First-principles data

WC run on WTaPd₄ (P4/mmm, No. 123) finished: DOS within ~0.2 eV of E_F = 0.728 states/eV per atom
HSE06 run on SrCr₂C₂ (I4/mmm, No. 139), +1% biaxial (001) strain at constant perpendicular cell length finished: DOS within ~0.2 eV of E_F = 0.238 states/eV per atom, spin polarisation of the electronic states near the Fermi level = 4.46 %, largest local magnetic moment (spin contribution) = 2.295 Bohr magnetons, strain energy = 2.764 meV/atom, avg. in-plane stress (+ = tension) = 2.812 GPa